Calculated properties

AlAu3Pd4 in I4/mmm, fixed Pd4Zn3Al cell
functional: PBEsol+DMFT
coefficient of the T-linear term in the electronic heat capacity: 3.800 mJ/(mol K²)

La2S5YZn in Cmc21
functional: r2SCAN
ΔE_hull: 61 meV per atom
crystal binding energy relative to isolated atoms: 5.26 eV/atom
Fermi-level density of states: 0.17 per eV per atom
bare Sommerfeld coefficient: 3.69 mJ/(mol K²)
ρ_calc: 4.85 g/cc

Cl6CsCuPu in C2
functional: r2SCAN+rVV10
ΔE_hull: 74 meV per atom
crystal binding energy relative to isolated atoms: 3.70 eV/atom
Fermi-level density of states: 0.72 per eV per atom
bare Sommerfeld coefficient: 15.21 mJ/(mol K²)
ρ_calc: 3.70 g/cc
E_form (SOC): -1.872 eV/atom

CsTe3TmZn in Cmcm
functional: r2SCAN+rVV10
CV at 50 K: 84.6 J/(mol K)
CV at 100 K: 125.4 J/(mol K)
CV at 200 K: 142.8 J/(mol K)
CV at 298 K: 146.4 J/(mol K)
CV at 600 K: 148.8 J/(mol K)
CV at 1000 K: 149.4 J/(mol K)

InNbO4 in P2/c
functional: r2SCAN
CV at 50 K: 15.0 J/(mol K)
CV at 100 K: 45.0 J/(mol K)
CV at 200 K: 89.4 J/(mol K)
CV at 298 K: 113.4 J/(mol K)
CV at 600 K: 138.0 J/(mol K)
CV at 1000 K: 145.2 J/(mol K)

Hf2MoPt in P4/mmm
functional: PBEsol+DMFT
coefficient of the T-linear term in the electronic heat capacity: 6.756 mJ/(mol K²)

IrPY2 in Amm2
functional: r2SCAN
ΔE_hull: 104 meV per atom
crystal binding energy relative to isolated atoms: 5.95 eV/atom
Fermi-level density of states: 0.34 per eV per atom
bare Sommerfeld coefficient: 3.24 mJ/(mol K²)
ρ_calc: 7.91 g/cc
E_form (SOC): -1.250 eV/atom

B2 RuAl in Pm-3m
functional: PBEsol+DMFT
coefficient of the T-linear term in the electronic heat capacity: 4.538 mJ/(mol K²)

Al3La6S14 in P3
functional: r2SCAN
ΔE_hull: 42 meV per atom
crystal binding energy relative to isolated atoms: 5.35 eV/atom
Fermi-level density of states: 0.39 per eV per atom
bare Sommerfeld coefficient: 21.2 mJ/(mol K²)
ρ_calc: 4.19 g/cc

Ni4Sn6Y in I-42m
functional: r2SCAN
ΔE_hull: 89 meV per atom
crystal binding energy relative to isolated atoms: 4.09 eV/atom
Fermi-level density of states: 0.46 per eV per atom
bare Sommerfeld coefficient: 12.0 mJ/(mol K²)
ρ_calc: 8.06 g/cc
E_form (SOC): -0.242 eV/atom

GePt4Si3Ti4 in P-43m
functional: PBEsol
mean linear thermal expansivity at 300 K: 6.484 10⁻⁶/K
Grüneisen parameter at 300 K: 1.555
constant-pressure heat capacity (Cp) at 300 K: 271.3 J/(mol K)
entropy S at T = 298.15 K: 325.6 J/(mol K)
signed birefringence (nε − nω): 0.000

La2Pt5Zn5 in Pmmm
functional: r2SCAN
ΔE_hull: 49 meV per atom
crystal binding energy relative to isolated atoms: 4.45 eV/atom
Fermi-level density of states: 0.42 per eV per atom
bare Sommerfeld coefficient: 11.9 mJ/(mol K²)
ρ_calc: 12.04 g/cc
E_form (SOC): -0.794 eV/atom

non-crystalline Ta0.8Hf0.2O2.4
functional: r2SCAN+rVV10
remark: a learned potential made the glass
phonon contribution to the entropy at 300 K: 2.47 k_B per atom
ZPE: 71.1 meV per atom

In4NiYb in Cmcm
functional: r2SCAN
ΔE_hull: 5 meV per atom
crystal binding energy relative to isolated atoms: 3.11 eV/atom
Fermi-level density of states: 0.46 per eV per atom
bare Sommerfeld coefficient: 6.54 mJ/(mol K²)
ρ_calc: 8.73 g/cc
E_form (SOC): -0.399 eV/atom

CuSb3Zr2 in P-4m2
functional: r2SCAN
ΔE_hull: 65 meV per atom
crystal binding energy relative to isolated atoms: 4.35 eV/atom
Fermi-level density of states: 0.45 per eV per atom
bare Sommerfeld coefficient: 6.36 mJ/(mol K²)
ρ_calc: 7.63 g/cc
E_form (SOC): -0.528 eV/atom

Cu4K2Se9Y4 in C2/m
functional: r2SCAN
CV at 50 K: 188 J/(mol K)
CV at 100 K: 352 J/(mol K)
CV at 200 K: 437 J/(mol K)
CV at 298 K: 456 J/(mol K)
CV at 600 K: 469 J/(mol K)
CV at 1000 K: 473 J/(mol K)

Ir9LaY2 in R-3m
functional: r2SCAN
ΔE_hull: 0.0 meV per atom
crystal binding energy relative to isolated atoms: 6.99 eV/atom
Fermi-level density of states: 0.97 per eV per atom
bare Sommerfeld coefficient: 27.6 mJ/(mol K²)
ρ_calc: 15.88 g/cc
E_form (SOC): -0.647 eV/atom

CCrMnSi2Y2 in Cm
functional: r2SCAN
ΔE_hull: 3 meV per atom
crystal binding energy relative to isolated atoms: 5.18 eV/atom
Fermi-level density of states: 0.24 per eV per atom
bare Sommerfeld coefficient: 3.92 mJ/(mol K²)
ρ_calc: 5.07 g/cc

Ca2Ru2O7 in Fd-3m
functional: r2SCAN
specific heat c at T = 300 K: 0.554 J g⁻¹ K⁻¹
electronic specific heat Cel: 1 J/(mol K)

Pd2Si in I4/mmm, sheared by +3.38% between the [100] and [001] axes
functional: PBEsol+DMFT
coefficient of the T-linear term in the electronic heat capacity: 2.064 mJ/(mol K²)
expt.: unstrained Pd2Si (P-62m): Sommerfeld coefficient 1.659 mJ/(mol K²) (low-temperature specific heat)

MoTaTiW in F-43m
functional: r2SCAN
min. optical phonon freq. at Γ (imag. as negative): 157.0 cm⁻¹
mean linear thermal expansivity at 300 K: 6.605 10⁻⁶/K
Grüneisen parameter at 300 K: 1.743
constant-pressure heat capacity (Cp) at 300 K: 98.56 J/(mol K)
entropy S at T = 298.15 K: 136.28 J/(mol K)

BiHf4Ni4Sb3 in Fmm2
functional: PBEsol+DMFT
coefficient of the T-linear term in the electronic heat capacity: 16.49 mJ/(mol K²)

CGaTi3 in Pm-3m
functional: PBEsol+DMFT
coefficient of the T-linear term in the electronic heat capacity: 8.485 mJ/(mol K²)

Co5Ga4Zn in P4/mmm
functional: r2SCAN
ΔE_hull: 19 meV per atom
crystal binding energy relative to isolated atoms: 3.79 eV/atom
Fermi-level density of states: 0.28 per eV per atom
bare Sommerfeld coefficient: 6.7 mJ/(mol K²)
ρ_calc: 9.07 g/cc